Computed values

* Sr3Mg2Pd4 in C2/m: r2SCAN average Bader volume of Sr 21.3 Å^3, average Bader volume of Mg 9.9 Å^3, average Bader volume of Pd 34.6 Å^3
* MoWTe4 in P-3m1, No. 164, 2 + 2 superlattice: rVV10 formation energy per atom -0.1 eV/atom
* Ba2Ge4Te3Se7 in Ima2, No. 46: r2SCAN+rVV10 volumetric mass density 5.00 g/cm3, signed distance to the hull of all other phases (positive above) 49 meV/atom, E_coh 3.70 eV/atom
* Na2LiCu3C6 in R32, No. 155: PET-OMat-S+D3(BJ) (machine-learned potential) volume 17 Å3/atom
* amorphous Sn38In32Si30 oxide: r2SCAN+rVV10 (remark: a learned potential made the glass) harmonic lattice specific heat CV at 500 K 0.509 J/(g K), harmonic lattice specific heat CV at 600 K 0.531 J/(g K)
* a-HfSiO4, Ga_Si center, mean over sites: HSE06 (remark: this method missed its lab check; a learned potential made the glass; only 3 of 6 sites gave a value; often inside a band) vertical charge transition level above the VBM, charge -2 to -3 6.22 eV, unrelaxed charge transition level, energy below E_CBM, -2 → -3 in the -2 geometry -0.34 eV
* Sr3Al3Ge2SbO14 in P321, electrons: HSE06 + SOC Seebeck coefficient at 300 K and a carrier concentration of 1e+18 cm⁻³ -385 uV/K, Seebeck coefficient at 300 K and a carrier concentration of 1e+19 cm⁻³ -196 uV/K, Seebeck coefficient at 300 K and a carrier concentration of 1e+20 cm⁻³ -60 uV/K
* tetragonal CsAuBr3 perovskite: revTPSS volume 35 Å3/atom